rubidium thallium neptunium oxide (Rb2TlNpO6) (I4/mmm, #139) by r2SCAN meta-GGA -> Bader volume averaged over Rb sites 23.3 Å³, Bader volume averaged over Tl sites 17.0 Å³, Bader volume averaged over Np sites 13.1 Å³, Bader volume averaged over O sites 14.9 Å³
zirconium boride (ZrB12) (Fm-3m, #225), (210)-oriented surface by r2SCAN meta-GGA -> surface energy γ 2.88 J m-2
thallium manganese bromide (Tl2MnBr5) (P4/mmm, #123) by HSE06 hybrid DFT -> maximum absolute local magnetic moment on Mn (atomic-sphere integration) 4.07 μ_B
I-42d MgSiAs2(001)/I-42d MgGeAs2(001), lattice match 2 by HSE06 hybrid DFT (remark: not checked against measurements) -> valence band offset of MgSiAs2 with respect to MgGeAs2 -0.18 eV, conduction band offset of MgSiAs2 with respect to MgGeAs2 0.04 eV